Ni<sub>11</sub>HfP (C2/m) by PBEsol+DMFT -> max. long-lived d moment (PM state) 0.205 Bohr magnetons, maximum instantaneous local moment of a d shell 1.028 Bohr magnetons
Mn2AlIn (P4/mmm) by PBEsol+DMFT -> max. long-lived d moment (PM state) 2.808 Bohr magnetons, maximum instantaneous local moment of a d shell 3.131 Bohr magnetons